- BiLiO2 (No. 57): DFT (r2SCAN) conventional cell volume (16 atoms) 253.3 Å³, volume per atom 15.83 Å³
- ZnPd2Li (No. 225): HSEsol unit cell volume 210.2 Å³, number of atoms in the cell 16, volume per atom 13.13 Å³
- RhLaSi2 (No. 166): DFT (r2SCAN) cell volume V (hexagonal axes) 232.6 Å³, number of formula units Z 3
- Mo5MgTe8 (No. 216): MACE-MPA-0 (machine-learned potential) unit cell volume 1513 Å³, number of formula units Z 4